Simulation summary

RPA+ on HSE06's orbitals predicts that Zn migration by the interstitial mechanism in SiGe (ordered zinc-blende, charge +2) has a 3D migration barrier of 0.35 eV.
r²SCAN+rVV10 gives indium(I) sulfide (In2S) (space group No. 157) a mean net atomic charge of In from Bader analysis of 0.54 e and a mean net atomic charge of S from Bader analysis of -1.07 e.